Simulation summary

Within r2SCAN, cubic Ca2Al3O6 [I-43m] is found to have a magnetic moment per formula unit of 0.00 μB.

Within r2SCAN, double perovskite NaBa2OsO6 is found to have a magnetic moment per formula unit of 1.0 μB.

CsCl-type CaTl [Pm-3m] was studied in r2SCAN+rVV10, where its magnetic moment per formula unit equals 0.00 μB.

Within r2SCAN, orthorhombic SrCrCoPdP3 [Cmc21] is found to have a magnetic moment per formula unit of 2.95 μB.